First-principles data

Crystal	Symmetry	Theory	Result
niobium sulfide (Nb3S2)	I4/mmm	vdW-DF-cx	cell volume 166.2 Å³; number of formula units Z 2
Hg2GeTe4	I-4	SevenNet-l3i5 (machine-learned potential)	conventional cell volume 481.8 Å³; number of formula units Z 2
NiAs-type magnesium sulfide	-	HSEsol	volume of the unit cell 69.24 Å³; number of atoms in the cell 4
K3TaSb2O9	P-3m1	MACE-MPA-0+D3(BJ) (machine-learned potential)	volume of the unit cell (15 atoms) 192.0 Å³
Ca2PdSn(SO4)6	R3	r2SCANh	unit cell volume (hexagonal axes) 1435 Å³; number of atoms in the cell 102
intermetallic ZrWAl6	P4/mmm	r2SCAN meta-GGA	conventional cell volume (Z = 1) 127.9 Å³
ordered Mg0.2Zn0.8S	R3m	PET-OMat-S (machine-learned potential)	unit cell volume (hexagonal axes, 30 atoms) 623.2 Å³
hexagonal close-packed rhodium	-	WC	unit-cell volume 27.43 Å³; number of atoms in the cell 2
rock-salt LiCl	Fm-3m	r2SCAN meta-GGA	conventional cell volume (8 atoms) 134.0 Å³
Zr4Fe7Si6	Im-3m	r2SCAN meta-GGA	unit cell volume (Z = 2) 482.5 Å³; volume per atom 14.19 Å³
CsCaHClF	Pmmm	r2SCAN meta-GGA	cell volume (Z = 1) 120.3 Å³
Re6PbGeC2	P4/mmm	DFT (PBEsol)	unit cell volume (Z = 1) 138.8 Å³
GaAl3As3Sb	R3m	r2SCAN-L	unit cell volume (hexagonal axes) 585.5 Å³; number of atoms in the cell 24
gallium aluminum oxide (GaAlO3)	R32	MACE-MPA-0 (machine-learned potential)	unit cell volume (hexagonal axes) 280.0 Å³; number of formula units Z 6; volume per atom 9.334 Å³
palladium nickel oxide (PdNiO2)	R-3m	r2SCAN meta-GGA	unit cell volume (hexagonal axes) 126.7 Å³; number of atoms in the cell 12; volume per atom 10.56 Å³
SbGaSe2Te	P3m1	rev-vdW-DF2	conventional cell volume 392.3 Å³; number of atoms in the cell 15; volume per atom 26.15 Å³
In2HfSiO7	Cm	PET-OMAD-S (machine-learned potential)	unit cell volume (Z = 2) 297.3 Å³
Ru4ZrGe3	Im-3m	PET-OMat-S (machine-learned potential)	cell volume (Z = 2) 236.3 Å³
Si2BP	I-42d	r2SCAN+rVV10	volume of the conventional unit cell 242.1 Å³; number of formula units Z 4; volume per atom 15.13 Å³
Tl2Ba(SeO3)2	R-3m	r2SCAN+rVV10	volume of the conventional unit cell (hexagonal axes) 889.7 Å³; number of atoms in the cell 33; volume per atom 26.96 Å³
intermetallic Fe8RuNi	P3m1	DFT (PBEsol)	volume of the conventional unit cell 103.3 Å³; number of atoms in the cell 10
potassium copper fluoride (K2Cu3F11)	Immm	r2SCAN meta-GGA	volume of the unit cell 428.5 Å³; number of atoms in the cell 32
ZrNbO3N	P21	HSE06 hybrid DFT	cell volume (Z = 2) 134.4 Å³; volume per atom 11.20 Å³
intermetallic VW2	C2/m	vdW-DF3-opt1	conventional cell volume (Z = 4) 178.3 Å³